Within r2SCAN shifted to the HSE06 gap, orthorhombic TaAsO4 in Pnna, orthorhombic is found to have a static index of refraction (electronic only) of 2.15, a high-frequency dielectric constant ε_∞ of 4.62, an index of refraction n for 589 nm light of 2.21, a birefringence Δn at long wavelengths of 0.175, an optical birefringence at 589 nm of 0.192 and an Abbe's number of 25.
monoclinic Pb2HgO2I2 in C2/m, monoclinic was studied in r2SCAN+rVV10 shifted to the HSE06 gap, where its static index of refraction (electronic only) equals 2.49, its high-frequency dielectric constant ε_∞ equals 6.19, its index of refraction n for 589 nm light equals 2.65, its birefringence Δn at long wavelengths equals 0.192, its optical birefringence at 589 nm equals 0.245 and its Abbe's number equals 11.